Simulation summary

| Crystal | Space group | System | Method | Remark | Result |
|---|---|---|---|---|---|
| Ba3Ga2GeSi | Imm2 | - | r²SCAN | metallic, and in good metals electrons carry most of the heat | B/G 1.53; vl 3.73 km s⁻¹; shear wave velocity 2.20 km s⁻¹; mean sound velocity vm 2.44 km s⁻¹; θD 232 K; minimal lattice thermal conductivity (k_min) 0.46 W/(m K) |
| CuP3O9 | P212121, orthorhombic | - | r2SCAN+U | - | volume per atom 11.7 Å³/atom |
| Zr6C3N2 | C2/m, monoclinic | (110) face, 4.7 Å slab | HSE | - | work function Φ 2.88 eV |
| Ti3VIr2 | P-3m1 | - | r²SCAN | metallic, and in good metals electrons carry most of the heat | B/G 2.26; vl 5.50 km s⁻¹; shear wave velocity 2.90 km s⁻¹; mean sound velocity vm 3.24 km s⁻¹; θD 394 K; minimal lattice thermal conductivity (k_min) 1.0 W/(m K) |